Simulation summary

Calculations on Li<sub>6</sub>GeSbSe<sub>2</sub> [I4/mmm, #139] with vdW-DF3-opt2 yield a cell volume (20 atoms) of 367.2 Å³ and a volume per atom of 18.36 Å³.
Calculations on LaTiRuO<sub>6</sub> [P312, #149] with DFT (r2SCAN) yield a cell volume (9 atoms) of 119.2 Å³.
Calculations on corundum-type V2O3 [R-3c] with rVV10 yield a cell volume (hexagonal axes) of 301.5 Å³ and a number of formula units Z of 6.
Calculations on La<sub>7</sub>LuAg<sub>8</sub>O<sub>16</sub> [R-3m, #166] with B3LYP yield a cell volume (hexagonal axes) of 1882 Å³ and a number of atoms in the cell of 96.
Calculations on rhombohedral ScF<sub>3</sub> [R-3c, #167] with DFT (PBEsol) yield a cell volume (hexagonal axes, 24 atoms) of 389.9 Å³ and a volume per atom of 16.25 Å³.
Calculations on In<sub>5</sub>Ga<sub>3</sub>Te<sub>2</sub>Se<sub>6</sub> [Cm, #8] with HSE06+D3 yield a cell volume of 956.0 Å³ and a number of atoms in the cell of 32.
Calculations on ScTaGa2 [Pmmm] with DFT (PBEsol) yield a cell volume of 67.22 Å³ and a number of atoms in the cell of 4.
Calculations on AcPd<sub>2</sub>B [Cmcm, #63] with DFT (r2SCAN) yield a cell volume of 332.3 Å³, a number of atoms in the cell of 16 and a volume per atom of 20.77 Å³.